DFT results

| Compound | Space group | Functional | Result |
|---|---|---|---|
| rhombohedral Ba₂SrUO₆ | R3̄ | the Bethe-Salpeter equation (on r²SCAN's bands) | E(S_1) − E(T_1) 395.5 meV; Bethe-Salpeter binding energy E_b of the first singlet exciton 1.645 eV |
| tetragonal ordered Na₀.₅Li₁.₅S | P4/nmm | the Bethe-Salpeter equation (on r²SCAN's bands) | E(S_1) − E(T_1) 10.4 meV; Bethe-Salpeter binding energy E_b of the first singlet exciton 0.259 eV; energy of the first non-dark singlet exciton relative to the lowest singlet 114 meV |